With r2SCAN+rVV10, we obtain for Bi4O5Se (space group C2/m, no. 12) a unit cell volume of 704.4 Å³, a number of atoms in the cell of 40 and a volume per atom of 17.61 Å³.